Simulation summary

formula & symmetry & functional & result \\
\hline
MgGeAs2O8 & C2/m & HSE06+BSE & lowest direct exciton binding energy 0.555 eV; energy of the first bright exciton 3.418 eV; BSE refractive index at 589 nm 1.866 \\
Ba2CePaS6 & P21/c & r²SCAN+rVV10 & n(Pa 5f) per atom summed over filled states 1.6; occupied Pa 5f band center relative to the valence band maximum -2.79 eV; n(S 3p) per atom summed over filled states 4.8; occupied S 3p band center relative to the valence band maximum -3.20 eV \\